At the PET-OMAD-S (machine-learned potential) level, Br1 Cu1 I1 Na1 (P3m1) shows a cell volume V of 120.6 Å³ and a number of formula units Z of 1. According to MS0, Cd1 Pb2 S6 Sn3 (C2/m) has a cell volume V (Z = 2) of 604.4 Å³. At the EAM (force field) level, Ag1 Al1 Cu1 (I4mm) shows a cell volume V of 94.07 Å³ and a number of formula units Z of 2. At the DFT (PBE) level, KF (Fm-3m) shows a cell volume V (8 atoms) of 159.5 Å³. According to EAM (force field), Au5 Co1 Fe1 Pt1 (Pmm2) has a cell volume V (8 atoms) of 121.8 Å³. At the DFT (PBEsol) level, Be6 Cu1 Mn2 (P-3m1) shows a cell volume V of 154.6 Å³ and a number of formula units Z of 2. According to DFT (PBE), AlIn5N2As3Sb (P1) has a cell volume V (12 atoms) of 289.4 Å³. According to PET-MAD-S 1.6 (machine-learned potential), cubic spinel Ge3N4 has a cell volume V (Z = 8) of 552.6 Å³.